Simulation summary

* Cs2KAgO(NO3)F (P3), spin polarization neglected: DFT (r2SCAN) volumetric mass density 4.10 g/cm³, cohesive energy of the solid 3.51 eV per atom
* CuPt2ScO6 (P-1): DFT (r2SCAN) volumetric mass density 8.76 g/cm³, decomposition energy (negative if stable) 71 meV/atom, cohesive energy of the solid 5.05 eV per atom, D(E_F) 0.15 per eV per atom